Calculated properties

Task: estimate the HSE result for interstitial H in ZnSnAsP [I212121] (remark: further charges may be stable).
Answer: transition level above valence band (+1/-1) 1.08 eV and transition level below conduction band (+1/-1) 0.06 eV

Task: estimate the r²SCAN result for RuW3Ta6 [#11].
Answer: elastic constant (C44) 99.1 GPa, elastic constant (C55) 101 GPa, elastic constant (C66) 83.4 GPa, elastic constant (C15) 12.3 GPa, elastic constant (C25) -12.0 GPa and elastic constant (C35) -1.5 GPa

Q: What does r2SCAN shifted to the HSE06 gap give for In3AlN4 [Cm]?
A: The theoretical onset above band gap is 0.08 eV, the onset of direct absorption at 10 per μm is 2.67 eV, the direct absorption at 589 nm is 7.1 per μm and the efficiency of an ideal solar cell 0.5 μm thick by direct absorption is 30.4 %.

Q: What does GGA-PBEsol give for Ni6Pt2FeMn3 [#25]?
A: The lattice constant a is 3.572 Å, the lattice constant b is 5.121 Å, the lattice constant c is 7.750 Å, the density is 11.28 g/cm³ and the mean distance to the nearest neighbour is 2.524 Å.

Task: estimate the HSE result for a vacant Si site in TiSrSiO5 [#15].
Answer: transition level above valence band (+1/-2) 2.03 eV, transition level below conduction band (+1/-2) 2.49 eV, transition level above valence band (-2/-4) 2.20 eV and transition level below conduction band (-2/-4) 2.32 eV

Q: What does N12 give for a neutral vacant Ti site (5-fold site) in Ti4N3 [#139] (35-atom simulation cell)?
A: The density of states within about 0.4 eV of the Fermi level is 0.600 states/eV per atom.

Q: What does r²SCAN give for Ga2Au3Mg3 [#12]?
A: The states at the Fermi level per eV per atom of its element (Au 5d) is 0.062, the states at the Fermi level per eV per atom of its element (Ga 4s) is 0.11 and the states at the Fermi level per eV per atom of its element (Ga 4p) is 0.37.

Task: estimate the HSE result for ErDyO2Br2 [#99] (remark: 4f levels left out).
Answer: theoretical band gap 5.56 eV